Q: What does r²SCAN give for Nb3Te2 (space group P21/m)?
A: The states at the Fermi level per eV per atom of its element (Nb 4d) is 0.75, the states at the Fermi level per eV per atom of its element (Te 5s) is 0.008 and the states at the Fermi level per eV per atom of its element (Te 5p) is 0.14.

Task: estimate the r²SCAN result for Sr3GaAlSi2 (space group Imm2).
Answer: plasma frequency 2.39 eV, rms Fermi velocity 4.64 ×10⁵ m/s, resistivity times mean free path 41.8 ×10⁻¹⁶ Ω m², lowest plasma frequency 0.85 eV, highest plasma frequency 3.10 eV and resistivity times mean free path along best axis 23.9 ×10⁻¹⁶ Ω m²

Q: What does OFR2 give for HfSn2S3Se3 (space group R3) (remark: doubtful)?
A: The hole mass (harmonic mean over directions) is 0.485 m_e.

Task: estimate the r²SCAN with HSE06 band edges result for O vacancy in sillimanite (Al2SiO5) (space group Pnma) (site 4c at 0.0 0.25 0.52, in the growth that favours it most) (remark: further charges may be stable).
Answer: formation energy with Fermi level in mid gap 1.01 eV

Q: What does r²SCANh, of the electrons alone, at long wavelengths give for Ba2HfO4 (space group I4/mmm)?
A: The birefringence is 0.024 and the refractive index is 1.977.

Task: estimate the r²SCAN result for the 121Sb Mössbauer spectrum of Cs4AuSb (space group C2/c).
Answer: isomer shift against InSb (Sb) 0.53 mm/s, quadrupole coupling (Sb) -2.74 mm/s, field gradient Vzz (Sb) 6.26 ×10²¹ V/m² and field gradient's asymmetry (Sb) 0.52

Task: estimate the r²SCAN result for CuAgAu3 (space group C2/m).
Answer: electrons per atom (filled shells, Cu 3d) 9.8, band centre from the Fermi level (filled shells, Cu 3d) -2.32 eV, electrons per atom (filled shells, Ag 4d) 9.9, band centre from the Fermi level (filled shells, Ag 4d) -4.78 eV, electrons per atom (filled shells, Au 5d) 9.8 and band centre from the Fermi level (filled shells, Au 5d) -4.39 eV

Q: What does r²SCAN give for Sc6RhSn2 (space group P-62m)?
A: The interband ε2 (0.5 eV) is 49, the interband ε2 (0.75 eV) is 40, the interband ε2 (1 eV) is 30, the interband ε2 (1.25 eV) is 22, the interband ε2 (1.5 eV) is 14 and the interband ε2 (2 eV) is 12.

Task: estimate the HISS result for the Ag2InBS4 (100) surface (space group I-4) (11.1 Å slab).
Answer: surface ionization energy 5.97 eV

Q: What does r²SCAN+rVV10 and r²SCAN give for Cu3TaTe2Se2 (space group Cmm2)?
A: The hole Frohlich coupling is 0.073, the hole polaron binding is 1.8 meV, the hole polaron mass is 0.45 m_e and the mean longitudinal polar phonon is 25 meV.

Q: What does r²SCAN give for SrFe2C2 (space group I4/mmm)?
A: The colour CIELAB (L*) is 71, the colour CIELAB (a*) is 4, the colour CIELAB (b*) is 11 and the colour CIELAB (C*) is 11.

Q: What does r²SCAN+rVV10 give for C6H10Cu4I4N8S2 (space group P-1)?
A: The exfoliation energy is 14.8 meV/Å², the exfoliation energy is 30 meV/atom and the layer ionisation energy is 4.48 eV.

Task: estimate the r²SCAN result for TiNiIrAl (space group F-43m) (external pressure of 8 GPa).
Answer: density of states within about 0.2 eV of the Fermi level 0.654 states/eV per atom and mean Fermi velocity 3.724 10⁵ m/s

Q: What does TASK give for OsHBr6 (space group C2/m) (external pressure of 2 GPa)?
A: The magnetic moment is 0.00 μB/atom.

Task: estimate the r²SCAN+U result for Ba2Cu2CrF12 (space group P-1).
Answer: gap slope with pressure -11.3 meV/GPa, calculated gap slope with log volume 0.74 eV, calculated least direct gap slope with log volume 0.73 eV, log moment slope with log volume 0.07 and hydrostatic bulk modulus 65.7 GPa

Q: What does r²SCAN+rVV10 give for C20H24CdCl2N8 (space group P-1)?
A: The field gradient Vzz (Cd) is 6.27 ×10²¹ V/m², the field gradient's asymmetry (Cd) is 0.87, the field gradient Vzz (Cl) is 4.86 ×10²¹ V/m², the field gradient's asymmetry (Cl) is 0.06, the quadrupole coupling size (Cl) is 9.61 MHz and the highest NQR line (Cl) is 4.81 MHz.

Q: What does r²SCAN+rVV10 give for C7H15F6N2O2P (space group P21)?
A: The calculated band gap is 5.27 eV.

Q: What does DFT-LDA give for Cs2SeI4 (space group I4/mmm) (-1.5% (001) biaxial strain)?
A: The calculated smallest direct gap is 1.411 eV.

Q: What does r²SCAN give for Ir3Si (space group I4/mcm)?
A: The unscreened plasma energy of free electrons is 2.60 eV, the least unscreened plasma energy over polarisations is 2.50 eV, the sunlight absorbed by an opaque piece is 43 %, the daylight through a 10 nm film is 13 %, the width of hyperbolic range is 0.00 eV and the mean interband ε2 from 800 to 2500 nm is 38.

Q: What does HSE06+SOC give for negative charge carriers (e⁻) in AgBiZnO4 (space group Imma)?
A: The Seebeck coefficient at 600 K (doping 1e+18 per cm³) is -258 μV/K, the Seebeck coefficient at 600 K (doping 1e+19 per cm³) is -214 μV/K and the Seebeck coefficient at 600 K (doping 1e+20 per cm³) is -83 μV/K.

Task: estimate the r²SCAN result for LiCu3TiSe4 (space group P-43m).
Answer: field gradient Vzz (Li) 0.00 ×10²¹ V/m², field gradient Vzz (Cu) -1.12 ×10²¹ V/m², field gradient's asymmetry (Cu) 0.00, quadrupole coupling size (Cu) 5.94 MHz, highest NQR line (Cu) 2.97 MHz and field gradient Vzz (Ti) 0.00 ×10²¹ V/m²

Q: What does AMSET (r²SCAN's bands fitted to HSE06's, with spin-orbit coupling) give for TiNb3O6 (space group R-3)?
A: The share of polar phonons in the pure crystal's scattering of holes at 300 K is 86 %, the ratio of the best axis's peak power factor with holes at 300 K by AMSET to the worst axis's at that doping is 21.5, the peak power factor with holes at 300 K by AMSET along the best axis is 28.4 μW/(cm K²), the conductivity with 10¹⁹ holes per cm³ at 300 K by AMSET is 20 S/cm and the mobility with 10¹⁹ holes per cm³ at 300 K by AMSET is 12 cm²/(V s).

Task: estimate the r²SCAN result for YRu2Sb2 (space group I4/mmm).
Answer: states at the Fermi level per eV per atom of its element (Y 4d) 0.60, states at the Fermi level per eV per atom of its element (Ru 4d) 0.53, states at the Fermi level per eV per atom of its element (Sb 5s) 0.022 and states at the Fermi level per eV per atom of its element (Sb 5p) 0.14

Q: What does r²SCAN+U give for LuCu3Fe4O12 (space group Im-3)?
A: The energy above hull is 66 meV/atom and the density is 6.52 g/cm³.

Task: estimate the r²SCAN result for the (100) surface of LaVOSe2 (space group C2/m) (ending in half a plane of Se over Se and 2 V).
Answer: work function 5.07 eV

Q: What does r²SCAN+rVV10 give for C5H7NO5S (space group P21/c)?
A: The energy above hull is 295 meV/atom, the cohesive energy is 4.54 eV/atom and the density is 1.74 g/cm³.

Task: estimate the DFT-LDA result for InGa2AsSb2 (space group P3m1) (-1.2% biaxial strain in the (0001) plane).
Answer: calculated band gap 0.00 eV

Q: What does r²SCAN+U give for NiGe(BO3)2 (space group R-3)?
A: The quadrupole coupling size (Ge) is 2.82 MHz, the highest NQR line (Ge) is 0.470 MHz, the field gradient Vzz (B) is 2.84 ×10²¹ V/m², the field gradient's asymmetry (B) is 0.00, the quadrupole coupling size (B) is 2.79 MHz and the highest NQR line (B) is 1.39 MHz.

Q: What does r²SCAN give for RhGeSe (space group P21)?
A: The mean Bader charge (Rh) is -0.17 e, the mean Bader charge (Ge) is 0.51 e and the mean Bader charge (Se) is -0.33 e.

Task: estimate the PET-OMat-S (machine-learned potential) result for ZnSnBi2 (space group I-42d) (+0.75% uniaxial strain along [001]).
Answer: lowest optical phonon at the zone centre (negative if imaginary) 34.96 cm⁻¹

Q: What does r²SCAN+rVV10 shifted to the HSE06 gap give for KTiPSe5 (space group C2/m)?
A: The calculated onset above band gap is 0.14 eV, the onset of direct absorption at 10 per μm is 2.05 eV and the efficiency of an ideal solar cell 0.5 μm thick by direct absorption is 24.0 %.

Q: What does r²SCAN give for Ni5IrZn4 (space group P4/mmm)?
A: The states at the Fermi level is 0.54 per eV per atom.